Computed values

AgCrZrS4 (Imma) by r2SCAN -> energy above hull 6 meV/atom, cohesive energy 4.60 eV/atom, density 4.37 g/cm³
monoclinic CH3O3 (P21/c) by r²SCAN+rVV10 -> energy above hull 44 meV/atom, cohesive energy 4.41 eV/atom, density 1.82 g/cm³
monoclinic YBiO2S (P21/m) by r2SCAN -> energy above hull 50 meV/atom, cohesive energy 5.26 eV/atom, density 6.54 g/cm³, formation energy with spin-orbit coupling -2.168 eV/atom
Rb2NpBr4Cl2 (C2/m) by r²SCAN+U -> energy above hull 6 meV/atom, density 4.22 g/cm³
orthorhombic Na3HfF8 (Cmcm) by r2SCAN -> energy above hull 52 meV/atom, cohesive energy 4.59 eV/atom, density 3.61 g/cm³, formation energy with spin-orbit coupling -3.201 eV/atom
trigonal C12H24Br8Fe2N24Zn (P-3) by r²SCAN+rVV10 -> energy above hull 289 meV/atom, cohesive energy 4.12 eV/atom, density 2.32 g/cm³
orthorhombic CsCu5Se3 (Pmma) by r2SCAN -> energy above hull 10 meV/atom, cohesive energy 3.50 eV/atom, density 6.16 g/cm³
Ba2Pb2Cu2TaO8Cl (P4/mmm) by r2SCAN -> energy above hull 6 meV/atom, cohesive energy 5.21 eV/atom, density 7.83 g/cm³, formation energy with spin-orbit coupling -2.082 eV/atom